First-principles data

PBEsol+DMFT predicts that infinite-layer CuSrO2 has an electronic specific heat coefficient of 2.764 mJ/(mol K²). PBEsol+DMFT predicts that Pt4IrNi3 [I4/mmm] has an electronic specific heat coefficient of 58.072 mJ/(mol K²). PBEsol+DMFT gives NbS2 [R-3m] an electronic specific heat coefficient of 5.151 mJ/(mol K²). Experimentally, NbS2 (phase not stated) has a Sommerfeld coefficient of 10.71 mJ/(mol K²). PBEsol+DMFT gives Ta2NbW3 [P4/mmm] an electronic specific heat coefficient of 10.734 mJ/(mol K²). r²SCAN gives Y2ScRhAl3Ge2 [Amm2] an energy above the convex hull of 6 meV per atom, a cohesive energy (E_coh) of 4.97 eV per atom, a DOS(EF) of 0.28 per eV per atom, a bare electronic specific heat coefficient γ of 5.94 mJ/(mol K²) and a mass per unit volume of 5.39 g cm⁻³. PBEsol+DMFT predicts that cobalt mononitride (CoN) [F-43m] (+2% biaxial strain in the (110) plane, other dimensions held) has an electronic specific heat coefficient of 5.736 mJ/(mol K²). r²SCAN gives ScNiZn [P-62m] an energy above the convex hull of 36 meV per atom, a cohesive energy (E_coh) of 3.83 eV per atom, a DOS(EF) of 0.78 per eV per atom, a bare electronic specific heat coefficient γ of 5.49 mJ/(mol K²) and a mass per unit volume of 6.10 g cm⁻³. PBEsol+DMFT predicts that Ta2Ti2C3 [C2/m] has an electronic specific heat coefficient of 4.480 mJ/(mol K²). r²SCAN gives AlCu4 [P2_1/m] an energy above the convex hull of 1 meV per atom, a cohesive energy (E_coh) of 4.00 eV per atom, a DOS(EF) of 0.28 per eV per atom, a bare electronic specific heat coefficient γ of 3.30 mJ/(mol K²) and a mass per unit volume of 7.84 g cm⁻³. r²SCAN gives Zn4La5Ba [P4/mmm] an energy above the convex hull of 39 meV per atom, a cohesive energy (E_coh) of 2.99 eV per atom, a DOS(EF) of 0.95 per eV per atom, a bare electronic specific heat coefficient γ of 22.4 mJ/(mol K²) and a mass per unit volume of 5.87 g cm⁻³. PBEsol+DMFT gives Mo3W5 [Im-3m] an electronic specific heat coefficient of 10.112 mJ/(mol K²). r²SCAN predicts that Sc6BiO12 [R-3] has an energy above the convex hull of 73 meV per atom, a cohesive energy (E_coh) of 6.33 eV per atom, a DOS(EF) of 0.38 per eV per atom, a bare electronic specific heat coefficient γ of 17.1 mJ/(mol K²), a mass per unit volume of 4.98 g cm⁻³ and a formation enthalpy with spin-orbit coupling of -3.123 eV per atom. r²SCAN predicts that SnBaTeO6 [P312] has a S_vib at 50 K of 19.8 J/(mol K), a S_vib at 100 K of 56.7 J/(mol K), a S_vib at 200 K of 126.9 J/(mol K), a S_vib at 298 K of 187.2 J/(mol K), a S_vib at 600 K of 320.4 J/(mol K) and a S_vib at 1000 K of 429.3 J/(mol K). PET-OMAD-S (machine-learned potential) predicts that Ba2SSe [R-3m] has an entropy at 298.15 K of 173.80 J/(mol K). r²SCAN predicts that GaCuCoHf [F-43m] has an energy above the convex hull of 86 meV per atom, a cohesive energy (E_coh) of 4.77 eV per atom, a DOS(EF) of 0.29 per eV per atom, a bare electronic specific heat coefficient γ of 2.76 mJ/(mol K²), a mass per unit volume of 10.84 g cm⁻³ and a formation enthalpy with spin-orbit coupling of -0.317 eV per atom. PET-OMAD-S (machine-learned potential) gives In2Cu [Fm-3m] a mean linear expansion coefficient α at 300 K of 24.32 ppm/°C, a Grüneisen coefficient at a temperature of 300 K of 2.455, a Cp(300 K) of 76.68 J/(mol K) and an entropy at 298.15 K of 127.29 J/(mol K).